Simulation summary

MACE-MPA-0 (machine-learned potential) run on CoAg2NiAl4 (space group Pmmm) finished: cell volume V (Z = 1) = 111.6 Å³
r²SCAN run on Cs2RbCaF5 (space group Pmm2) finished: cell volume V (Z = 1) = 200.5 Å³, volume per atom = 22.28 Å³